## Mg3Pd2Pt (P-3m1)
r2SCAN meta-GGA results
unscreened plasma frequency: 6.06 eV
Fermi-surface rms average of v_F: 7.87 ×10⁵ m/s
figure of merit ρ_0λ: 11.4 ×10⁻¹⁶ Ω m²
ħω_p,min: 6.00 eV
maximum plasma energy ħω_p: 6.09 eV
resistivity–mean free path product along the best axis: 11.2 ×10⁻¹⁶ Ω m²

## Cu4La3P4O2 (I4/mmm, #139)
r2SCAN meta-GGA results
hyperbolic bandwidth: 0.61 eV
mean interband ε″ (800–2500 nm): 7.2